{"formula": "Ca2NbMoO6", "sg": "C2/m", "case": "(11-1) surface, ending in CaO over CaO and, on the other side, ending in O over NbMoO2", "xc": "r2SCAN+U", "average surface energy of the two slab faces [J m-2]": 1.33, "filled surface-state level above E_v [eV]": 0.45, "depth of empty surface states below the conduction band minimum [eV]": 0.11, "half the trace of the mean surface stress tensor (tensile positive) [N/m]": 0.4}